Calculated properties

## monoclinic C$_{24}$H$_{14}$O (P2$_{1}$)
r²SCAN+rVV10 results
E above hull: 167 meV atom⁻¹
cohesive energy of the solid: 5.67 eV/atom
density ρ: 1.49 g/cm³

## monoclinic HfMn$_{2}$Se$_{6}$ (C2/m)
r²SCAN+rVV10 results
largest on-site spin moment (sphere-integrated): 3.24 μB

## Ga2Al2As2O9 (Pbam), Ge on As's site, in the growth that favours it most
r²SCAN with HSE06 band edges results
formation energy at the VBM for charge state 0: 1.69 eV
formation energy at the VBM for charge state -1: 3.82 eV

## 4H-carborundum, nitrogen substituting for carbon neighboring boron substituting for carbon
HSE06 results
total spin moment for q = +1: 1 μB
total spin moment for q = 0: 0 μB

## triclinic C$_{20}$H$_{10}$O$_{18}$Sm$_{2}$ (P$\bar{1}$)
r²SCAN+rVV10 results
density of states effective mass for electrons: 6.2 m₀
conduction band effective density of states N$_{c}$ at 300 K: 3.9e+20 per cm³
spacing of the two lowest CBs: 0.13 eV
hole effective mass: 12 m₀
DOS effective mass m*$_{DOS}$ (holes): 11 m₀
effective DOS N$_{v}$ (T = 300 K): 9.1e+20 per cm³

## triclinic K$_{2}$Co(H$_{2}$P$_{2}$O$_{7}$)$_{2}$·2H$_{2}$O (P$\bar{1}$), at 300 K
r²SCAN+U results
phononic part of the thermal conductivity: 1.2 W/m-K
lattice thermal conductivity κ$_{pure}$ of isotopically pure material: 1.2 W/m-K
lattice thermal conductivity at a crystallite size of 100 nm: 1.1 W/m-K
thermal diffusivity due to phonons: 0.60 mm²/s
C$_{V}$/V: 1.98 MJ/(m³ K)

## orthorhombic BaPdSbSn (Cmcm)
r²SCAN+rVV10 results
imaginary part of the dielectric constant due to interband transitions at 3 eV: 7.5
imaginary part of the dielectric constant due to interband transitions at 5 eV: 6.7

## RbKOs2O8 (I-4m2)
HSE06 results
calculated energy gap: 1.6 eV

## calcite-type aluminium orthoborate, temperature: 300
r2SCAN results
max. principal κ$_{L}$ (300 K, BTE, r2SCAN): 45.21 W/m-K
directionally averaged lattice thermal conductivity κ$_{l}$ at 300 K for a monoisotopic composition (Peierls–Boltzmann equation, r2SCAN): 44.96 W/m-K
4ph scattering rate Γ$_{4ph}$ normalised by the total rate for heat-carrying modes at 300 K (BTE with r2SCAN force constants): 3.0 %
phonon MFP at 50% of cumulative κ$_{L}$ at 300 K from the Boltzmann transport equation with r2SCAN: 36.4 nm
κ$_{lat}$ along the a axis at 300 K from the phonon Boltzmann equation in r2SCAN: 45.21 W/m-K
b-axis lattice thermal conductivity at 300 K from the Boltzmann transport equation with r2SCAN: 45.21 W/m-K

## orthorhombic CuSn$_{2}$Sr (Cmcm)
r2SCAN results
wavenumber shift per unit pressure of the highest-lying mode: 6.6 cm-1/GPa
mode Grüneisen parameter of the highest-frequency phonon: 1.79
minimum mode Grüneisen parameter for frequencies at or above 50 cm-1: 0.9
B$_{0}$: 55 GPa

## monoclinic I$_{6}$Pb$_{5}$S$_{2}$ (C2/m)
HSE06 results
calculated smallest direct gap: 2.45 eV
calculated band-gap energy (incl. SOC): 1.93 eV
calculated minimum vertical band gap in the presence of SOC: 1.98 eV
observed: optical gap = 2.0 eV (approximate value, reflection spectra), optical gap = 2.0 eV (single crystal, 298 K, approximate value, reflectance)

## monoclinic silicon(IV) fluoride (C2/c), on the lattice of GeF4
HSE06+D3 results
m$_{e}$*: 0.65 m₀

## tetragonal AsNi$_{5}$Se$_{2}$ (I4/mmm)
r²SCAN+rVV10 results
unscreened Drude ħω_p: 3.53 eV
smallest principal value of unscreened ħω_p: 1.47 eV
ħω of the lowest plasmon: 19.14 eV
−ε′/ε″ (633 nm): 0.45
percentage of solar radiation absorbed by an opaque slab: 43 %
fraction of daylight transmitted by a 10-nm-thick film: 31 %

## MoNiPt6 (P4/mmm)
r²SCAN + spin-orbit coupling results
Ni orbital magnetic moment (spin quantization axis along c): 0.065 μB
orbital moment μ$_{L}$ of Ni for b-axis magnetisation: 0.044 μB

## hexagonal BiK$_{2}$Rb$_{4}$Sb (P$\bar{6}$m2)
r²SCAN+rVV10 results
energy separation ΔE to the next valence band: 0.00 eV

## SrFeF4 (C2/c)
r²SCAN+U results
bandgap pressure coefficient α$_{P}$: 25.8 meV/GPa
calculated band gap volume deformation potential: -1.90 eV
calculated direct band gap deformation potential ∂E$_{g}$,dir/∂ln V: -0.69 eV
log-log slope of magnetic moment versus volume: -0.01
bulk modulus (K): 73.9 GPa